Simulation summary

baddeleyite-type hafnium oxide, (Li_i + Y_Hf) complex
functional: HSE06
remark: some electrons of Y_Hf–Li_i(-2) may be the host's own
metastable double acceptor level (2-/-) above Ev: 5.60 eV
metastable double acceptor level (2-/-) below Ec: 0.08 eV